Computed values

| Compound | Symmetry | Method | Result |
|---|---|---|---|
| V₃IrPt₂ | P4/mmm, #123 | r2SCAN | avg. Bader charge (V) 1.14 e; avg. Bader charge (Ir) -1.21 e; avg. Bader charge (Pt) -1.11 e |
| MoCo₂Rh | Amm2, #38 | r2SCAN | avg. Bader charge (Mo) 0.78 e; avg. Bader charge (Co) -0.08 e; avg. Bader charge (Rh) -0.62 e |